Computed values

## tetragonal CsNbO3 [P4mm]
PBEsol results
unit-cell volume: 88.23 Å³
number of formula units Z: 1

## tetragonal Bi2IO4Y [P4/mmm]
r²SCAN+rVV10 results
unit cell volume: 145.9 Å³
number of formula units Z: 1

## orthorhombic Ca2O3Sc [Immm]
r²SCAN results
volume of the unit cell (Z = 2): 151.6 Å³
volume per atom: 12.63 Å³

## rhombohedral BiIn3O6 [R3]
SevenNet-0+D3(BJ) (machine-learned potential) results
cell volume (hexagonal axes): 414.3 Å³
number of formula units Z: 3

## tetragonal BaIrZr [P4/nmm]
PBEsol results
unit cell volume: 161.3 Å³
number of formula units Z: 2

## orthorhombic F5NiRb2 [Cmcm]
PBE+U results
cell volume V: 581.1 Å³
number of atoms in the cell: 32

## monoclinic AgGaS3Zn [Cm]
HSE06 results
volume of the unit cell: 253.5 Å³
number of atoms in the cell: 12

## tetragonal Ag2HgS4Si [I-42m]
PBEsol results
unit cell volume: 346.9 Å³
number of atoms in the cell: 16